Simulation summary

Formula; Symmetry; System; Theory; Remark; Magnetic moment per atom [μB per atom]
TbMoFe11; Imm2; -; r²SCAN; 4f moments left out; 2.00
TiCuGa; F-43m; -; r²SCAN; -; 0.00
SmFeC2; Amm2; -; r²SCAN; 4f moments left out; 0.00
Pd3S8; R-3; -; r²SCAN; -; 0.00
Ni2Be3B; R-3m; -; r²SCAN; -; 0.00
Ti4AsSe5; C2/m; -; r²SCAN; -; 0.00
Li4GdTcO6; C2; -; r²SCAN; -; 0.00
ZrSnTe4; Cmc21; -; r²SCAN; -; 0.00
Ni5Ge; Cmmm; -; r²SCAN; -; 0.35
Zr10Al9C16; P63/mmc; -; GGA-PBEsol; -; 0.00
TiCo; Pm-3m; -; GGA-PBEsol; doubtful; 0.37
Fe7Sb10O18Br8; P-1; -; r2SCAN+U+rVV10; -; 0.28
TiCrIrZn; F-43m; -3% uniaxial strain along [001]; GGA-PBEsol; -; 0.73
RbZnVF6; Imma; -; r2SCAN+U; -; 0.00
NpPO4; P21/c; -; r2SCAN+U; -; 0.33
Pt7Au2; P-31m; -; r2SCAN+rVV10; -; 0.00